Simulation summary

- Rh9WNb2 (space group P4/mmm): r2SCAN meta-GGA V_zz at the Nb nucleus 0.29 ×10²¹ V/m², asymmetry parameter η of the Nb EFG tensor 0.00, Nb quadrupolar coupling constant C_Q (absolute value) 2.27 MHz, maximum niobium nuclear quadrupole resonance (NQR) frequency 0.379 MHz, V_zz at the W nucleus -1.25 ×10²¹ V/m², asymmetry parameter η of the W EFG tensor 0.00
- VMg2N3 (space group C2/c), (110) surface, Mg-terminated, with N and Mg beneath, from the bulk band edges: r2SCAN meta-GGA surface electron affinity 2.74 eV
- Np2MnI8 (space group C2/m): r²SCAN+U+rVV10 mass per unit volume 6.13 g cm⁻³
- tetradymite-type Sb2Te2Se (space group R-3m), (01-18) surface, ending in Te over Sb, from the bulk band edges: r²SCAN+rVV10 surface ionization energy 4.58 eV
- BaCu2As2 (space group P4/mmm): r2SCAN meta-GGA average Bader charge of Ba 1.30 e, average Bader charge of Cu 0.17 e, average Bader charge of As -0.82 e
- NaK2GeF8 (space group P-1): r2SCAN meta-GGA E_hull 57 meV per atom, E_coh 3.83 eV per atom, mass per unit volume 3.14 g cm⁻³
- Ga3BP4 (space group Cm): DFT-LDA calculated bandgap 0.53 eV
- P63/mmc AgCoO2(0001) on P63/mmc MoSe2(0001): r²SCAN+rVV10 interface separation energy 0.984 J m-2, minimum interfacial distance 2.42 angstrom, potential step due to the interface dipole -0.354 eV
- Mo2FeFrO8 (space group P-3): r²SCAN+U m_e* 4.10 mₑ
- Pt3RhCa2 (space group R-3m): r2SCAN meta-GGA bulk modulus K 148 GPa
- SnVO4 (space group I41md), at 300 K: r²SCAN+U percentage ratio of third-order to harmonic forces under classical thermal sampling 13, percentage contribution of four-phonon processes to the scattering of heat-carrying phonons 13, tunnelling contribution as a percentage of thermal conductivity 15
- Tl4SnS4 (space group P21/c): HSE06 hybrid DFT calculated smallest direct band-gap energy E_g,dir 2.24 eV, calculated band gap with SOC 1.98 eV, calculated lowest direct energy gap with spin–orbit effects 2.09 eV; vs experimental value: band gap 1.31 eV, band gap 2.0 eV